DFT results

At the hybrid DFT (HSE06) level, hexagonal Na<sub>6</sub>AlAs<sub>3</sub> [P6<sub>3</sub>/m] shows a calculated minimum direct energy gap of 1.38 eV.